DFT results

With r2SCAN, we obtain for V5SiB2 T2 phase a median phonon energy weighted by contribution to the resistivity at 77 K of 28 meV.

Calculations on Hf6NiSb2 [P-62m] with r2SCAN yield a median phonon energy weighted by contribution to the resistivity at 77 K of 11 meV.

Calculations on Y2MgGe2 [P4/mbm] with r2SCAN yield a median phonon energy weighted by contribution to the resistivity at 77 K of 17 meV.

Calculations on Y5Ru2 [C2/c] with r2SCAN yield a median phonon energy weighted by contribution to the resistivity at 77 K of 10 meV.

With r2SCAN, we obtain for PrCo2B2 [I4/mmm] a median phonon energy weighted by contribution to the resistivity at 77 K of 14 meV.